First-principles data

Ba2La2O5 (Pnma)
functional: DFT (r2SCAN)
isochoric heat capacity C_V at T = 50 K: 63.9 J/(mol K)
isochoric heat capacity C_V at T = 100 K: 124.2 J/(mol K)
isochoric heat capacity C_V at T = 200 K: 180.9 J/(mol K)
isochoric heat capacity C_V at T = 298 K: 201.6 J/(mol K)
isochoric heat capacity C_V at T = 600 K: 217.8 J/(mol K)
isochoric heat capacity C_V at T = 1000 K: 222.3 J/(mol K)